InGaN₂ (R3̄m) by PET-OMat-S (machine-learned potential) → volume of the unit cell (hexagonal axes) 274.1 Å³, number of formula units Z 6
CoAlNi₂ (R3m) by PET-OMat-S (machine-learned potential) → volume of the unit cell (hexagonal axes, Z = 3) 138.4 Å³
HgO2 (Pnnm) by r²SCAN → volume of the unit cell (Z = 2) 91.98 Å³
Pd₁₂In₃Pb (Im3̄m) by GGA-PBE → volume of the unit cell 539.6 Å³, number of formula units Z 2
sodium bismuth sulfide (NaBiS₂) (R3̄m) by GGA-PBE → volume of the unit cell (hexagonal axes, 12 atoms) 296.4 Å³
Fe₄CoNiB₄ (C2/m) by r2SCAN+rVV10 → volume of the unit cell (20 atoms) 175.8 Å³
Zr4GaSi (P4/mcc) by r²SCAN → volume of the unit cell 238.4 Å³, number of atoms in the cell 12
GdPt2 (P63/mmc) by r²SCAN → volume of the unit cell 227.5 Å³, number of atoms in the cell 12
CsKPdF₆ (P3m1) by r²SCAN → volume of the unit cell (Z = 1) 156.4 Å³, volume per atom 17.38 Å³
Zn₂ScAl₃O₈ (R3̄m) by GGA-PBEsol → volume of the unit cell (hexagonal axes, Z = 3) 422.0 Å³
U₂RhC₂ (I4/mmm) by GGA-PBEsol → volume of the unit cell (10 atoms) 144.0 Å³
(C8H14N2)Cl2 (P-1) by r2SCAN+rVV10 → volume of the unit cell 236.9 Å³, number of atoms in the cell 26